formula, symmetry, method, unit cell volume [Å³], number of formula units Z, volume per atom [Å³]
WMoS4, P-6m2, r2SCAN+D3(BJ), 107.5, 1, 17.91